Calculated properties

Crystal & Space group & Theory & Result \\
\hline
tetragonal AgSbAs$_2$ & #122 & DFT (r2SCAN) & cell volume (Z = 4) 437.7 Å³ \\
trigonal RuRh$_4$Ni$_5$ intermetallic & #156 & PET-OMat-S (machine-learned potential) & cell volume (Z = 1) 126.5 Å³ \\
orthorhombic YTeCl & #59 & r2SCAN+rVV10 & cell volume (Z = 2) 197.5 Å³; volume per atom 32.92 Å³ \\
1T-TiSe2 & P-3m1 & DFT (PBEsol) & cell volume (Z = 1) 62.25 Å³ \\
tetragonal Ti$_2$Nb$_3$Co$_4$CuSi$_5$ & #119 & DFT (r2SCAN) & cell volume 436.5 Å³; number of formula units Z 2 \\
trigonal lithium titanium sulfide (Li$_2$TiS$_2$) & #164 & DFT (r2SCAN) & cell volume 78.40 Å³; number of atoms in the cell 5 \\
tetragonal Sr$_2$Ag$_2$NiO$_2$Se$_2$ & #139 & DFT (r2SCAN) & cell volume (18 atoms) 325.6 Å³ \\
orthorhombic zirconium tantalum silicide (ZrTaSi) & #46 & DFT (r2SCAN) & cell volume 210.3 Å³; number of formula units Z 4 \\
tetragonal Ti$_3$Pd$_{12}$Al intermetallic & #123 & DFT (r2SCAN) & cell volume 235.0 Å³; number of formula units Z 1 \\
orthorhombic Pt$_5$Ga$_3$ intermetallic & #55 & GAM & cell volume (16 atoms) 244.0 Å³ \\
hexagonal calcium iridium aluminum silicide (Ca$_3$IrAl$_3$Si$_2$) & #189 & PET-OMAD-S (machine-learned potential) & cell volume (9 atoms) 174.0 Å³ \\
orthorhombic RuIr$_3$ intermetallic & #47 & DFT (PBEsol) & cell volume (4 atoms) 55.55 Å³ \\